ZrFeAl4 (space group Pmma, No. 51) was studied in DFT-r2SCAN, where its conventional cell volume (12 atoms) equals 190.1 Å³ and its volume per atom equals 15.84 Å³.

RbAgCl2 (space group P-3m1, No. 164) was studied in PET-OMat-S (machine-learned potential), where its conventional cell volume equals 114.1 Å³, its number of atoms in the cell equals 4 and its volume per atom equals 28.51 Å³.

Within DFT-PBEsol, HfTi2SiO8 (space group C222, No. 21) is found to have a conventional cell volume (24 atoms) of 268.9 Å³.

Within DFT-r2SCAN, HfTi3C2S3 (space group R3m) is found to have a conventional cell volume (hexagonal axes, Z = 3) of 402.6 Å³.

Within rSCAN, VTa2N3 (space group P-6m2, No. 187) is found to have a conventional cell volume (6 atoms) of 60.51 Å³.

Within DFT-PBEsol, GaAlAsP (space group Pm, No. 6) is found to have a conventional cell volume of 172.0 Å³ and a number of formula units Z of 2.

Within MACE-MPA-0 (machine-learned potential), CdZn2O3 (space group R3, No. 146) is found to have a conventional cell volume (hexagonal axes, Z = 6) of 497.2 Å³.

spinel MgCr2O4 was studied in DFT-PBE, where its conventional cell volume equals 590.2 Å³ and its number of formula units Z equals 8.